First-principles data

At the r²SCAN level, Sn4AlMg5 [P4/mmm] shows an energy above hull of 148 meV/atom, a cohesive energy of 2.57 eV/atom, a states at Fermi level of 0.36 per eV per atom, an unenhanced Sommerfeld coefficient of 8.6 mJ/(mol K²), a density of 4.59 g/cm³ and a formation energy with spin-orbit coupling of -0.046 eV/atom.
According to r2SCAN+U, PdMn2Cs4F12 [I4_1/amd] has a vibrational entropy (50 K) of 97 J/(mol K), a vibrational entropy (100 K) of 245 J/(mol K), a vibrational entropy (200 K) of 467 J/(mol K), a vibrational entropy (298 K) of 625 J/(mol K), a vibrational entropy (600 K) of 933 J/(mol K) and a vibrational entropy (1000 K) of 1170 J/(mol K).
At the PBEsol+DMFT level, CoPt2Ni [P4/mmm] shows an electronic heat capacity coefficient γ of 78.76 mJ/(mol K²).
According to r²SCAN, Ni15Co2Ca2 [R-3m] has an energy above hull of 22 meV/atom, a cohesive energy of 4.42 eV/atom, a states at Fermi level of 0.91 per eV per atom, an unenhanced Sommerfeld coefficient of 40.9 mJ/(mol K²) and a density of 7.61 g/cm³.
According to r2SCAN+rVV10, harmonic, at constant volume, BeAg2SiSe4 [I-4] has a harmonic heat capacity at 298 K by r2SCAN of 179.2 J/(mol K).
According to r²SCAN, Ta6CrRu5 [Cmmm] has an energy above hull of 52 meV/atom, a cohesive energy of 7.22 eV/atom, a states at Fermi level of 0.87 per eV per atom, an unenhanced Sommerfeld coefficient of 24.6 mJ/(mol K²), a density of 14.66 g/cm³ and a formation energy with spin-orbit coupling of -0.341 eV/atom.
According to r²SCAN, orthorhombic OsB2 [Pmmn] has a vibrational entropy (50 K) of 2.7 J/(mol K), a vibrational entropy (100 K) of 11.1 J/(mol K), a vibrational entropy (200 K) of 28.5 J/(mol K), a vibrational entropy (298 K) of 45.0 J/(mol K), a vibrational entropy (600 K) of 85.8 J/(mol K) and a vibrational entropy (1000 K) of 120.9 J/(mol K).
According to r2SCAN+rVV10, Hf30.9Al3.8O60.7N4.6 glass (remark: a learned potential made the glass) has a vibrational entropy at 300 K of 2.37 k_B per atom and a zero-point energy of 69.7 meV/atom.
According to r²SCAN, TaTi3N4 [Pm-3m] has a heat capacity at constant pressure at 300 K of 157.6 J/(mol K), a specific heat at 300 K of 0.413 J/(g K) and an electrons part of heat capacity of 2.4 J/(mol K).
At the r²SCAN level, Sr2AgIn [Fm-3m] shows an energy above hull of 70 meV/atom, a cohesive energy of 2.57 eV/atom, a states at Fermi level of 0.75 per eV per atom, an unenhanced Sommerfeld coefficient of 7.08 mJ/(mol K²) and a density of 5.20 g/cm³.
At the r2SCAN+rVV10 level, BaBr3 [P21/m] shows an energy above hull of 38 meV/atom, a cohesive energy of 3.55 eV/atom, a states at Fermi level of 0.11 per eV per atom, an unenhanced Sommerfeld coefficient of 1.04 mJ/(mol K²) and a density of 4.79 g/cm³.
According to PBEsol+DMFT, B2 RuTi ([001], [110] shear strain component = +6.75%) has an electronic heat capacity coefficient γ of 1.306 mJ/(mol K²).
At the r²SCAN level, ordered Mg0.75Zn0.25Pd3 [P4/mmm] shows an energy above hull of 22 meV/atom, a cohesive energy of 3.91 eV/atom, a states at Fermi level of 0.95 per eV per atom, an unenhanced Sommerfeld coefficient of 8.92 mJ/(mol K²) and a density of 9.78 g/cm³.
According to r2SCAN+rVV10, PuPa2Rb3Te6 [C2/m] has an energy above hull of 0.0 meV/atom, a cohesive energy of 4.17 eV/atom, a states at Fermi level of 0.41 per eV per atom, an unenhanced Sommerfeld coefficient of 11.5 mJ/(mol K²), a density of 6.25 g/cm³ and a formation energy with spin-orbit coupling of -1.242 eV/atom.
According to r2SCAN, harmonic, HfLu4Ge2O12 [C2/m] has a ratio of the lowest phonon gap's upper edge to its lower (1 if there is no gap) by r2SCAN of 1, a zero-point energy by r2SCAN of 67.8 meV per atom and a vibrational entropy at 298 K by r2SCAN of 353 J/(mol K).
At the r²SCAN level, VNbC [P3m1] shows an energy above hull of 74 meV/atom, a cohesive energy of 6.75 eV/atom, a states at Fermi level of 0.32 per eV per atom, an unenhanced Sommerfeld coefficient of 2.28 mJ/(mol K²) and a density of 6.90 g/cm³.
According to r²SCAN, ZnPdY [Cmcm] has an energy above hull of 20 meV/atom, a cohesive energy of 3.98 eV/atom, a states at Fermi level of 0.50 per eV per atom, an unenhanced Sommerfeld coefficient of 3.57 mJ/(mol K²) and a density of 7.44 g/cm³.
Experimentally, NiSi (Pnma) has a standard entropy of 44.4 J/(mol K) (298 K). At the r2SCAN, harmonic level, MnP-type nickel monosilicide (NiSi) shows a ratio of the lowest phonon gap's upper edge to its lower (1 if there is no gap) by r2SCAN of 1, a zero-point energy by r2SCAN of 49.0 meV per atom and a vibrational entropy at 298 K by r2SCAN of 45.0 J/(mol K).
At the PBEsol+DMFT level, Co6TiSi5 [Cmmm] shows an electronic heat capacity coefficient γ of 42.62 mJ/(mol K²).
At the PBEsol+DMFT level, Cu5Rh [P2/m] shows an electronic heat capacity coefficient γ of 10.386 mJ/(mol K²).
According to PBEsol+DMFT, CrRh6Au [P4/mmm] has an electronic heat capacity coefficient γ of 29.032 mJ/(mol K²).
At the PBEsol+DMFT level, MnTi6P2(10-10) [P-62m] (film 11.7 angstroms in thickness) shows an electronic heat capacity coefficient γ of 41.679 mJ/(mol K²).
At the r2SCAN, harmonic level, CdAu3 [Pm-3m] shows a vibrational entropy at 298 K by r2SCAN of 202.8 J/(mol K), a highest phonon at Γ without the LO shift by r2SCAN of 138 cm⁻¹, a most imaginary phonon (negative, or 0 if there is none) by r2SCAN of 0 cm⁻¹, a lowest optical phonon at Γ (negative if imaginary) by r2SCAN of 65 cm⁻¹, a mean phonon frequency by r2SCAN of 81 cm⁻¹ and a zero-point energy by r2SCAN of 15.1 meV per atom.
According to PBEsol+DMFT, PdAuIn2 [P-3m1] (-1.5% biaxial strain in the (0001) plane) has an electronic heat capacity coefficient γ of 5.140 mJ/(mol K²).